Simulation summary

Within DFT-r2SCAN, Sr3Sn2O7 (Cmc21) is found to have a unit cell volume of 682.1 Å³, a number of formula units Z of 4 and a volume per atom of 14.21 Å³.
As6 Ca4 Rh7 (Im-3m) was studied in DFT-PBE, where its unit cell volume (Z = 2) equals 592.3 Å³ and its volume per atom equals 17.42 Å³.
Cu4 Gd4 K7 Mo8 O40 (P1) was studied in DFT-r2SCAN, where its unit cell volume (Z = 1) equals 970.2 Å³ and its volume per atom equals 15.40 Å³.
Fe4 Mn3 Pd1 (P4mm) was studied in DFT-r2SCAN, where its unit cell volume equals 106.3 Å³ and its number of atoms in the cell equals 8.
Within PET-OMAD-S (machine-learned potential), C1 V1 W1 (I-4m2) is found to have a unit cell volume (12 atoms) of 139.6 Å³.
Within HSE06+D3(BJ), Ta2ReS6 (Cm) is found to have a unit cell volume (18 atoms) of 311.0 Å³.
Within DFT-r2SCAN, Be8BC3H (P4mm) is found to have a unit cell volume of 86.58 Å³ and a number of formula units Z of 1.
Within DFT-PBEsol, Ba2 Cu2 La2 S4 Se1 Te1 (Amm2) is found to have a unit cell volume of 649.5 Å³ and a number of formula units Z of 2.
Ag2 B4 O7 (P-6) was studied in r²SCAN+rVV10, where its unit cell volume equals 127.7 Å³ and its number of formula units Z equals 1.
SrCo2Ga2 (I4/mmm) was studied in DFT-r2SCAN, where its unit cell volume (10 atoms) equals 183.8 Å³.
Be1 Hg1 Te4 Zn2 (R3m) was studied in PET-OMAD-S (machine-learned potential), where its unit cell volume (hexagonal axes) equals 672.5 Å³ and its number of atoms in the cell equals 24.
Zn7P (Fm-3m) was studied in DFT-r2SCAN, where its unit cell volume equals 465.3 Å³ and its number of atoms in the cell equals 32.